First-principles data

| Formula | Symmetry | Theory | Result |
|---|---|---|---|
| MgGeP2 | I-42d | MACE-MPA-0 (machine-learned potential) | unit cell volume 357.1 Å³; number of formula units Z 4; volume per atom 22.32 Å³ |
| 1T-MnO2 | - | r²SCANh | volume of the conventional unit cell (3 atoms) 32.94 Å³ |
| hexagonal Na3Sb | P63/mmc | WC | cell volume V (8 atoms) 234.7 Å³ |
| cubic SnCs2I6 | Fm-3m | DFT (PBEsol) | volume of the unit cell 1543 Å³; number of formula units Z 4 |
| tetragonal FeCsF4 | P4/mmm | r²SCANh | conventional cell volume (6 atoms) 100.5 Å³ |
| orthorhombic CoTaSc2 | Imm2 | HSE06 hybrid DFT | unit cell volume 145.2 Å³; number of formula units Z 2 |
| monoclinic GeNbVTe4 | P21 | r²SCAN+rVV10 | unit-cell volume 360.5 Å³; number of formula units Z 2; volume per atom 25.75 Å³ |
| hexagonal Os | P63/mmc | DFT (PBEsol) | unit-cell volume 27.77 Å³; number of atoms in the cell 2 |
| tetragonal TiCeO4 | I41/a | r²SCAN+U | cell volume V 295.0 Å³; number of atoms in the cell 24 |
| MoZr2TiSi8 | Amm2 | MACE-MPA-0 (machine-learned potential) | volume of the conventional unit cell (24 atoms) 371.2 Å³ |
| CdI2-type GeI2 | P-3m1 | rev-vdW-DF2 | unit cell volume 107.1 Å³; number of formula units Z 1 |
| cubic AlIrHfMg | F-43m | r2SCAN meta-GGA | conventional cell volume 260.5 Å³; number of atoms in the cell 16; volume per atom 16.28 Å³ |
| hexagonal Sn6Nb6La | P6/mmm | r2SCAN meta-GGA | volume of the unit cell (13 atoms) 283.0 Å³; volume per atom 21.77 Å³ |
| monoclinic GeSi2N4 | P21/m | DFT (PBE) | cell volume V (Z = 2) 158.7 Å³; volume per atom 11.34 Å³ |
| rhombohedral HgBaO2 | R-3m | DFT-LDA | volume of the conventional unit cell (hexagonal axes, Z = 3) 263.0 Å³; volume per atom 21.91 Å³ |
| cubic Cd2RhW | Fm-3m | DFT (PBE) | conventional cell volume (Z = 4) 278.6 Å³; volume per atom 17.41 Å³ |